First-principles data

CaGeSeO6 (P312) was studied in r2SCAN, where its average vibrational frequency of the calcium atoms equals 208 cm^-1, its average vibrational frequency of the germanium atoms equals 289 cm^-1, its average vibrational frequency of the selenium atoms equals 336 cm^-1 and its average vibrational frequency of the oxygen atoms equals 502 cm^-1.
Within r²SCAN+U, TlCo(SO4)2 (C2/m) is found to have a ΔE_hull of 39 meV atom⁻¹, a crystal density of 4.44 g/cm³ and a formation energy with SOC of -1.428 eV atom⁻¹.
Within r2SCAN, Mg4HfIn7 (P-3m1) is found to have a plasma frequency ω_p of 5.91 eV, an rms electron group velocity at E_F of 8.24 ×10⁵ m/s, a ρ·λ of 13.3 ×10⁻¹⁶ Ω m², a lowest plasma frequency ω_p of 2.99 eV, a maximum plasma frequency of 6.92 eV and a ρ × λ (best axis) of 10.5 ×10⁻¹⁶ Ω m².
Ba2SbO5 (Pnma) was studied in r2SCAN, where its average atomic basin volume of barium from Bader analysis equals 23.0 Å3, its average atomic basin volume of antimony from Bader analysis equals 8.9 Å3 and its average atomic basin volume of oxygen from Bader analysis equals 14.3 Å3.
Within dielectric-dependent PBE0, the Be0.5Lu0.5O1.07N0.12/GaN interface (remark: a learned potential made the glass) is found to have a theoretical gate dielectric bandgap of 5.381 eV.
A (1 0 1) slab of GdPdZn (Pnma) was studied in r2SCAN, where its surface energy equals 1.2 J/m².
Within r²SCAN+rVV10, YHAt2 (P63/mmc) is found to have a conduction-band effective mass of 0.70 m₀.
Within r²SCAN+U, LiFe3Hf2V2O12 (R3) is found to have an enthalpy of formation of -2.5 eV atom⁻¹.
Holes in hexagonal LaBr3 (P63/m) was studied in r²SCAN+SOC, where its thermoelectric power (TEP) at 600 K with doping of 1e+18 per cubic centimetre equals 707 μV K⁻¹, its thermoelectric power (TEP) at 600 K with doping of 1e+19 per cubic centimetre equals 509 μV K⁻¹, its thermoelectric power (TEP) at 600 K with doping of 1e+20 per cubic centimetre equals 314 μV K⁻¹ and its thermoelectric power (TEP) at 600 K with doping of 1e+21 per cubic centimetre equals 134 μV K⁻¹.
Within HSE06, a (0 1 0) slab of K2Na(CO3)(HCO3)·2H2O (Pnma) (K-terminated, with O beneath, from the bulk band edges) is found to have an E_vac − E_VBM of 5.8 eV.
BaSrMgP2 (Cmc21) was studied in AMSET without the carriers' screening of phonons (r²SCAN's bands fitted to HSE06's, with spin-orbit coupling), where its μ_e (AMSET, 900 K) equals 9 cm²/(V s), its AMSET-calculated power factor (PF) at 900 K, maximised over electron concentration equals 9.2 μW/(cm K²), its AMSET-predicted Seebeck coefficient α at 900 K for 10¹⁹ cm⁻³ electron doping equals -417 μV K⁻¹, its maximum n-type thermoelectric figure of merit at 900 K for an assumed κ_L equals 0.52, its electron drift mobility along the second-best axis at T = 900 K from AMSET equals 6 cm²/(V s) and its intrinsic electron–polar-phonon scattering rate at 900 K equals 303.0 per ps.
KNiIO6 (P312) was studied in r²SCAN shifted to the HSE06 gap, where its long-wavelength refractive index equals 2.06, its high-frequency dielectric constant equals 4.24, its index of refraction n for 589 nm light equals 2.18, its zero-frequency electronic birefringence Δn(0) equals 0.279, its birefringence (λ = 589 nm) equals 0.364 and its constringence equals 10.
Within HSE06, Zn3MnO4 (Pmn21) is found to have a theoretical bandgap energy of 1.6 eV.
Ti7Co6 (R-3m) was studied in r2SCAN, where its (ρλ)_max (worst transport axis) equals 38.4 ×10⁻¹⁶ Ω m².
YIrSi (P4/nmm) was studied in r2SCAN, where its enthalpy of formation equals -1.1 eV atom⁻¹.
Ho5Al4 (P63/mcm) was studied in r2SCAN (remark: 4f moments left out), where its total magnetic moment per atom equals 0.0 Bohr magnetons per atom.